{"formula": "GdPdBi", "sg": "F-43m", "xc": "r²SCAN+rVV10", "electron density-of-states effective mass [m₀]": 2.7, "effective density of states for electrons at T = 300 K [cm⁻³]": 1.1e+20, "energy distance to the next-lowest conduction band with the same spin orientation [eV]": 0.56, "mh [m₀]": 0.23, "hole DOS effective mass [m₀]": 0.56, "effective density of states at the valence band edge at 300 K [cm⁻³]": 1e+19}
{"formula": "TaLaON₂", "sg": "P2₁/c", "xc": "DFT (r2SCAN)", "electron density-of-states effective mass [m₀]": 0.79, "effective density of states for electrons at T = 300 K [cm⁻³]": 1.8e+19, "energy offset of the second conduction band from the first [eV]": 0.12, "mh [m₀]": 2.2, "hole DOS effective mass [m₀]": 3.9, "effective density of states at the valence band edge at 300 K [cm⁻³]": 1.9e+20}
{"formula": "ordered Sr₃Sb₁.₅As₀.₅", "sg": "P2₁/c", "xc": "r²SCAN+rVV10", "electron density-of-states effective mass [m₀]": 0.22, "effective density of states for electrons at T = 300 K [cm⁻³]": 2.5e+18, "energy offset of the second conduction band from the first [eV]": 0.18, "mh [m₀]": 1.9, "hole DOS effective mass [m₀]": 2.0, "effective density of states at the valence band edge at 300 K [cm⁻³]": 7.1e+19}
{"formula": "SrCs₂As₂O₆", "sg": "R-3m", "xc": "DFT (r2SCAN)", "electron density-of-states effective mass [m₀]": 0.75, "effective density of states for electrons at T = 300 K [cm⁻³]": 1.6e+19, "energy offset of the second conduction band from the first [eV]": 1.34, "mh [m₀]": 1.4, "hole DOS effective mass [m₀]": 1.5, "effective density of states at the valence band edge at 300 K [cm⁻³]": 4.7e+19}
{"formula": "TiSc₃Li₃S₈", "sg": "R-3m", "xc": "DFT (r2SCAN)", "electron density-of-states effective mass [m₀]": 1.7, "effective density of states for electrons at T = 300 K [cm⁻³]": 5.8e+19, "energy offset of the second conduction band from the first [eV]": 0.01, "mh [m₀]": 0.64, "hole DOS effective mass [m₀]": 1.7, "effective density of states at the valence band edge at 300 K [cm⁻³]": 5.4e+19}
{"formula": "smithsonite (ZnCO₃)", "xc": "DFT (r2SCAN)", "electron density-of-states effective mass [m₀]": 1.2, "effective density of states for electrons at T = 300 K [cm⁻³]": 3.1e+19, "energy offset of the second conduction band from the first [eV]": 0.18, "mh [m₀]": 1.8, "hole DOS effective mass [m₀]": 5.6, "effective density of states at the valence band edge at 300 K [cm⁻³]": 3.3e+20}
{"formula": "Li₂Ge₃Br₈", "sg": "C2/m", "xc": "r²SCAN+rVV10", "electron density-of-states effective mass [m₀]": 0.56, "effective density of states for electrons at T = 300 K [cm⁻³]": 1.1e+19, "energy offset of the second conduction band from the first [eV]": 0.57, "mh [m₀]": 1.3, "hole DOS effective mass [m₀]": 2.0, "effective density of states at the valence band edge at 300 K [cm⁻³]": 6.9e+19}
{"formula": "KScW2O8", "sg": "C2/c", "xc": "DFT (r2SCAN)", "electron density-of-states effective mass [m₀]": 3.9, "effective density of states for electrons at T = 300 K [cm⁻³]": 2e+20, "energy offset of the second conduction band from the first [eV]": 0.14, "mh [m₀]": 3.6, "hole DOS effective mass [m₀]": 4.3, "effective density of states at the valence band edge at 300 K [cm⁻³]": 2.2e+20}